CaRuO3 [P63/mmc] was studied in r2SCAN meta-GGA, where its unit cell volume equals 356.8 Å³ and its number of formula units Z equals 6.
cubic CaZrO3 [Pm-3m] was studied in r2SCAN meta-GGA, where its unit cell volume equals 69.52 Å³ and its number of atoms in the cell equals 5.
Within DFT-LDA, α-MgLiP is found to have a unit cell volume of 206.6 Å³ and a number of atoms in the cell of 12.
Within r2SCAN+rVV10, orthorhombic ZnCs2SiTe4 [Imm2] is found to have a unit cell volume of 634.1 Å³ and a number of atoms in the cell of 16.
Within DFT (PBEsol), monoclinic CdBaB2O5 [C2] is found to have a unit cell volume (Z = 2) of 246.3 Å³ and a volume per atom of 13.68 Å³.
cubic Ir3Mn [Pm-3m] was studied in SevenNet-0 (machine-learned potential), where its unit cell volume equals 55.52 Å³ and its number of formula units Z equals 1.
Within r2SCAN0, C14 Os2Sc is found to have a unit cell volume (12 atoms) of 196.3 Å³.
cubic Be3NF3 [Pm-3m] was studied in DFT (PBEsol), where its unit cell volume equals 48.53 Å³ and its number of atoms in the cell equals 7.
Within r2SCAN meta-GGA, cubic GaZr [Fm-3m] is found to have a unit cell volume (Z = 4) of 165.4 Å³ and a volume per atom of 20.68 Å³.
rhombohedral Pb4GeSeTe4 [R3m] was studied in DFT (PBEsol), where its unit cell volume (hexagonal axes) equals 922.6 Å³ and its number of formula units Z equals 3.
Within r2SCAN meta-GGA, monoclinic BiZr4As3Se4 [Cm] is found to have a unit cell volume of 520.7 Å³ and a number of atoms in the cell of 24.
Within DFT (PBEsol), tetragonal Sn2KCsBr6 [P4/mmm] is found to have a unit cell volume of 384.2 Å³ and a number of atoms in the cell of 10.